First-principles data

Cs8Bi2S (Immm) by r2SCAN+rVV10 → calculated least direct gap 0.80 eV, calculated band gap with spin-orbit coupling 0.39 eV
BaNb2O3(PO4)2 (R-3m) by r²SCAN → energy above hull 4 meV/atom, cohesive energy 6.16 eV/atom, density 3.95 g/cm³